Ba3Pd4Zn7 (C2/m) | r²SCAN | unscreened intraband plasma energy: 3.39 eV | minimum Drude plasma frequency over polarization directions: 2.42 eV | lowest plasmon energy: 9.73 eV | plasmonic quality factor −ε1/ε2 at 633 nm: 0.59 | solar energy absorption of an opaque layer: 37 % | visible light transmittance of a 10 nm film: 37 %
Bi4Po3 (R-3m) | optB86b-vdW | magnetic moment: 0.00 μB per atom
Y3Ni6Ga2 (Im-3m) | r²SCAN | electric field gradient Vzz at Y: 4.92 ×10²¹ V/m² | EFG asymmetry (Y): 0.00 | electric field gradient Vzz at Ni: -2.85 ×10²¹ V/m² | EFG asymmetry (Ni): 0.01 | magnitude of the Ni quadrupole coupling constant: 11.2 MHz | highest ν_NQR(Ni): 5.58 MHz
double perovskite Bi2NiMnO6 (10-1) surface (P2_1/c) | r²SCAN | surface energy γ: 0.91 J/m^2